DFT results

TiAlTa2O8 [I-4] / r2SCAN / maximum site-projected spin moment: 0.807 μB